Simulation summary

r2SCAN meta-GGA predicts that AuSb (P2_1/m) has a calculated VBM–CBM gap of 0.00 eV.
HSE06 hybrid DFT predicts that CaYbSe2 (R-3m) has a total magnetic moment per atom of 0.00 Bohr magnetons per atom.
HSE06 hybrid DFT predicts that rocksalt BaS (Fm-3m) has a calculated minimum direct band gap of 3.27 eV, a calculated band gap including spin-orbit coupling of 3.08 eV, a crystal density of 4.27 g/cm³ and an energy above the lowest-energy combination of other phases of -324 meV/atom. Measurements on it find a smallest direct gap of 3.94 eV (NaCl type, single crystal, 2 K, direct gap at X point), a band gap of 3.81 eV (NaCl type, single crystal, 2 K, indirect, X conduction band to Gamma valence band) and a density of 4.25 g/cm³.
r2SCAN meta-GGA gives Ce5Cr2S12 (C2/m) a total magnetic moment per atom of 0.42 Bohr magnetons per atom.
r²SCAN with HSE06 band edges predicts that C on O's site in monoclinic RbTaO3 (C2/m) (site 4i at 0.12 0 0.45, in the growth that favours it most) has a defect formation energy ΔHD,q (q = +4, EF = EV) of -6.17 eV, a defect formation energy ΔHD,q (q = +3, EF = EV) of -4.32 eV, a defect formation energy ΔHD,q (q = +2, EF = EV) of -1.47 eV, a defect formation energy ΔHD,q (q = +1, EF = EV) of 1.39 eV, a defect formation energy ΔHD,q (q = -1, EF = EV) of 7.70 eV and a defect formation energy ΔHD,q (q = -2, EF = EV) of 10.54 eV.
r²SCAN+rVV10 predicts that K2AcBiS4 (P2/m) has a number of electrons in occupied 5f states per Ac atom of 0.5, a centre of gravity of the occupied Ac 5f states with respect to the top of the valence band of -2.34 eV, a number of electrons in occupied 3p states per S atom of 4.9 and a centre of gravity of the occupied S 3p states with respect to the top of the valence band of -1.26 eV.
HSE06 hybrid DFT gives Rb5P4 (C2/m) a max. abs. magnetic moment per P atom (within atomic spheres) of 0.10 μ_B.
PET-OMAD-S (machine-learned potential) predicts that Ca2Ni2O5 (P4/mmm) (+2.4% biaxial strain in the (110) plane) has a volume per atom of 11.3 Å3/atom.
r2SCAN meta-GGA gives ordered PbTe0.5S0.5 (R-3m) a modulus of elasticity in shear of 28 GPa and a Young's modulus E of 71 GPa.
r²SCAN+rVV10 gives Cs3Nb2I9 (P6_3/mmc) an energy above the hull (EAH) of 0.0 meV/atom, an atomisation energy per atom of 3.22 eV per atom, a crystal density of 5.03 g/cm³ and a formation energy with SOC of -1.136 eV per atom.
HSE06 hybrid DFT predicts that CsRbSb2Se4 (C2) has a calculated VBM–CBM gap of 2.15 eV.
r²SCAN+rVV10 shifted to the HSE06 gap gives K8P2S (Immm) a refractive index along the a axis at 589 nm of 2.45, a nb(589 nm) of 2.41 and a nc(589 nm) of 2.76.
r2SCAN meta-GGA gives BaHg4 (I4/mmm) an ε″ (interband, 0.5 eV) of 62, an ε″ (interband, 0.75 eV) of 27, an ε″ (interband, 1 eV) of 29, an ε″ (interband, 1.25 eV) of 32, an ε″ (interband, 1.5 eV) of 33 and an ε″ (interband, 2 eV) of 20.
DFT (PBEsol) predicts that WMo4Si3 (I4/mcm) (remark: without LO-TO splitting) has a maximum zone-center phonon frequency (no LO-TO splitting) of 470 cm^-1.
r²SCAN+rVV10 gives Nd3TiSb5 (P6_3/mcm) a DOS at the Fermi level of 0.35 per eV per atom.
r2SCAN meta-GGA predicts that Sr2Pd3AgIn4 (P-4m2) has a nearest-neighbour Pd–In distance of 2.63 angstrom, a nearest-neighbour Ag–In distance of 2.73 angstrom and a nearest-neighbour Sr–Pd distance of 3.46 angstrom.